Simulation summary

Crystal & Space group & Method & Bulk modulus B$_0$ [GPa] \\
\hline
BaSr$_2$Y$_2$Cu$_2$PtO$_{10}$ & No. 8 & r2SCAN+U+rVV10 & 121 \\